First-principles data

r²SCAN predicts that AlV₃Nb₂ (R-3m, No. 166) has a volume of the unit cell (hexagonal axes, 18 atoms) of 273.8 Å³.
SevenNet-l3i5 (machine-learned potential) gives Au₂Mo₃ (I4/mmm, No. 139) a cell volume of 170.0 Å³ and a number of atoms in the cell of 10.
MACE-MPA-0 (machine-learned potential) gives Zn₂SSe (P3m1, No. 156) a cell volume of 263.5 Å³, a number of formula units Z of 3 and a volume per atom of 21.95 Å³.
r²SCAN predicts that Pt₂Mg₂Sr (I4/mmm, No. 139) has a unit cell volume of 215.7 Å³ and a number of formula units Z of 2.
LDA predicts that Ru₂VTa (P4/mmm, No. 123) has a conventional cell volume of 56.60 Å³ and a number of formula units Z of 1.
GGA-PBEsol predicts that Mg₂OS (Pmmn, No. 59) has a unit cell volume (8 atoms) of 110.3 Å³ and a volume per atom of 13.79 Å³.
LDA predicts that TiSi2Se6 (P-31m) has a unit-cell volume of 177.3 Å³ and a number of atoms in the cell of 9.
HISS predicts that IrRh2Te3S6 (C2/m) has a unit cell volume (24 atoms) of 499.0 Å³.
r2SCAN+SOC gives AgAu₂W (P4/mmm, No. 123) a unit cell volume (4 atoms) of 66.78 Å³.
PET-MAD-S 1.6 (machine-learned potential) gives germanium-IV a cell volume V of 339.2 Å³ and a number of atoms in the cell of 16.
r²SCAN gives GaCdBaF₇ (C2/c, No. 15) a unit-cell volume (80 atoms) of 1112 Å³.
PET-MAD-S 1.6 (machine-learned potential) predicts that AlPd₃ (Immm, No. 71) has a conventional cell volume of 116.3 Å³ and a number of formula units Z of 2.
vdW-DF3-opt2 predicts that DyLiS₂ (R-3m, No. 166) has a conventional cell volume (hexagonal axes) of 479.3 Å³ and a number of formula units Z of 6.
PET-OMat-S (machine-learned potential) predicts that NiCo₂Pd (Pmm2, No. 25) has a volume of the unit cell (4 atoms) of 48.39 Å³.
GGA-PBEsol gives K₃Cs₃BrCl₂I₃ (Cm, No. 8) a volume of the unit cell (24 atoms) of 1024 Å³.
PET-OMat-S (machine-learned potential) gives Li2BiSbO6 (P4/m) a unit cell volume (10 atoms) of 124.8 Å³.
r²SCAN gives Pt₆NiLa₂B (R-3m, No. 166) a unit-cell volume (hexagonal axes) of 543.9 Å³ and a number of atoms in the cell of 30.
PET-MAD-S 1.6 (machine-learned potential) gives GaInYN₃ (Imm2, No. 44) a volume of the conventional unit cell (12 atoms) of 147.1 Å³.
r²SCAN predicts that In₈Ag₃Ca₃ (Immm, No. 71) has a cell volume (28 atoms) of 681.0 Å³.
PET-OMat-S (machine-learned potential) predicts that WVP₂ (P-3m1, No. 164) has a conventional cell volume (4 atoms) of 55.77 Å³.
GGA-PBE gives InAg3 (I4/mmm) a volume of the unit cell of 151.9 Å³, a number of atoms in the cell of 8 and a volume per atom of 18.99 Å³.
HSE gives ordered PtCd₀.₅Zn₀.₅ (Pmmm, No. 47) a conventional cell volume of 62.95 Å³, a number of atoms in the cell of 4 and a volume per atom of 15.74 Å³.
PET-OMat-S (machine-learned potential) gives NiSe2 (C2/m) a conventional cell volume (Z = 6) of 325.9 Å³.
HISS+SOC predicts that NaCl-type gallium telluride has a volume of the unit cell of 200.0 Å³ and a number of atoms in the cell of 8.
r²SCAN predicts that NiRbF₄ (I4/mcm, No. 140) has a volume of the conventional unit cell (24 atoms) of 336.7 Å³.
HSE predicts that CaAg2GeS4 (I222) has a cell volume V of 357.4 Å³, a number of atoms in the cell of 16 and a volume per atom of 22.34 Å³.
r²SCAN predicts that Zr3MoN5 (P-4) has a cell volume V (36 atoms) of 454.3 Å³ and a volume per atom of 12.62 Å³.
PET-OMAD-S (machine-learned potential) gives SnCuMg (F-43m, No. 216) a volume of the unit cell of 232.6 Å³ and a number of atoms in the cell of 12.
PET-MAD-S 1.6 (machine-learned potential) predicts that YB₄ (yttrium tetraboride) (P4/mbm, No. 127) has a unit cell volume (20 atoms) of 203.7 Å³.
r²SCAN gives In₃Ce (Pm-3m, No. 221) a unit-cell volume of 103.6 Å³, a number of atoms in the cell of 4 and a volume per atom of 25.90 Å³.
r²SCAN gives Ti₂Si₂SbAs (P4mm, No. 99) a cell volume of 101.1 Å³ and a number of formula units Z of 1.
r²SCAN predicts that Al₂Mg₄La₃ (C2/m, No. 12) has a conventional cell volume (18 atoms) of 495.0 Å³ and a volume per atom of 27.50 Å³.